First-principles data

Q: What does optPBE-vdW give for TiCu2Al (space group Fm-3m)?
A: The density of states within about 0.4 eV of the Fermi level is 0.464 states/eV per atom.

Task: estimate the r²SCAN result for ordered In0.5Ga0.5As (space group P4/nmm) (remark: doubtful).
Answer: density of states within about 0.4 eV of the Fermi level 0.341 states/eV per atom

Task: estimate the r2SCAN+SOC result for Ta substituting for Hf in HfNi2Si2 (space group I4/mmm) (1 in 9).
Answer: density of states within about 0.4 eV of the Fermi level 0.508 states/eV per atom

Q: What does HLE17 give for Ca5NbO6 (space group C2/m) (+1.2% uniaxial deformation along [100])?
A: The density of states within about 0.4 eV of the Fermi level is 0.550 states/eV per atom.

Q: What does rev-vdW-DF2 give for a Rb-on-Ba substitution in BaCaCuO3 (space group P-1) (on 1 of 6 sublattice sites)?
A: The density of states within about 0.4 eV of the Fermi level is 0.105 states/eV per atom.

Q: What does PBEsol give for CaPtGeSi2 (space group Fmm2)?
A: The density of states within about 0.4 eV of the Fermi level is 0.286 states/eV per atom.

Task: estimate the HSE06 result for a neutral vacant Au site (site 2 of 4) in YTiAu6 (space group Pmm2) (32-atom supercell).
Answer: density of states within about 0.4 eV of the Fermi level 0.382 states/eV per atom

Task: estimate the PBEsol result for a neutral vacant Ti site (site 2 of 3) in MgTi5 (space group P-6m2) (24-atom supercell).
Answer: density of states within about 0.4 eV of the Fermi level 1.242 states/eV per atom

Q: What does SOGGA give for a Ga-on-Si substitution in Ca5AuSi2 (space group Fmmm) (on 1 of 8 sublattice sites)?
A: The density of states within about 0.4 eV of the Fermi level is 0.609 states/eV per atom.

Q: What does PBEsol give for V2MoMn (space group P4/mmm)?
A: The density of states within about 0.4 eV of the Fermi level is 0.626 states/eV per atom.

Q: What does PBEsol give for Ta2CrMn3 (space group R-3m)?
A: The density of states within about 0.4 eV of the Fermi level is 1.248 states/eV per atom, the spin polarisation near the Fermi level is 8.41 %, the shear modulus (Hill average) is 91.20 GPa, the Young's modulus (Hill average) is 243.8 GPa, the elastic constant C11 is 379.0 GPa and the elastic constant C12 is 182.3 GPa.

Task: estimate the PBEsol+U result for Sc3Al (space group Pm-3m).
Answer: density of states within about 0.4 eV of the Fermi level 1.268 states/eV per atom

Q: What does r²SCAN give for a neutral vacant Ni site (next to 8 Al, 2 Ni and 4 Rh) in Rh3CoNi3Al7 (space group P1) (28-atom supercell)?
A: The density of states within about 0.4 eV of the Fermi level is 0.339 states/eV per atom, the spin polarisation near the Fermi level is 9.70 %, the net spin moment of the cell is 3.05 μB and the largest spin moment on one atom is 1.216 μB.

Task: estimate the r²SCAN result for a Ga-on-Pt substitution in Pt2NiAl3 (space group P-4m2) (on 1 of 8 sublattice sites).
Answer: density of states within about 0.4 eV of the Fermi level 0.504 states/eV per atom

Task: estimate the HSE06 result for a Ba-on-Ca substitution (12-fold site) in SrCa8Mg4 (space group I4/mmm) (doped with 6.25% barium).
Answer: density of states within about 0.4 eV of the Fermi level 0.795 states/eV per atom

Task: estimate the LDA result for a Ni-on-Al substitution in Pt3Al (space group I4/mcm) (doped with 12.5% nickel).
Answer: density of states within about 0.4 eV of the Fermi level 0.780 states/eV per atom

Task: estimate the PBEsol result for TaNb2Ru5 (space group Pbam).
Answer: density of states within about 0.4 eV of the Fermi level 0.588 states/eV per atom, shear modulus (Hill average) 97.05 GPa, Young's modulus (Hill average) 260.0 GPa, Poisson's ratio (Hill average) 0.339, longitudinal speed of sound in a polycrystal 5.744 km/s and transverse speed of sound in a polycrystal 2.833 km/s

Task: estimate the r²SCAN result for PdB (space group Pnma) (remark: doubtful: it relaxed to a cell whose proportions differ from the given one's by over 8%).
Answer: density of states within about 0.4 eV of the Fermi level 0.350 states/eV per atom

Q: What does PBEsol give for InGa3Al4N2As6 (space group Cm) (lattice fixed to that of InGa3Al4N2P6)?
A: The density of states within about 0.4 eV of the Fermi level is 0.082 states/eV per atom.

Task: estimate the LDA result for a neutral vacant Hf site (site 2 of 4) in Hf4SSe5Te2 (space group P3m1) (36-atom supercell).
Answer: density of states within about 0.4 eV of the Fermi level 0.172 states/eV per atom

Q: What does PBEsol give for Ta2CoAgCu4 (space group Pmm2) (1/1 SL)?
A: The density of states within about 0.4 eV of the Fermi level is 0.576 states/eV per atom.

Q: What does WC give for TiTaC2 (space group P4mm)?
A: The density of states within about 0.4 eV of the Fermi level is 0.296 states/eV per atom.

Task: estimate the BLYP result for Sc3Rh2Ag (space group P4/mmm).
Answer: density of states within about 0.4 eV of the Fermi level 0.681 states/eV per atom

Task: estimate the PBEsol result for Ti3Co (space group Cmcm).
Answer: density of states within about 0.4 eV of the Fermi level 1.293 states/eV per atom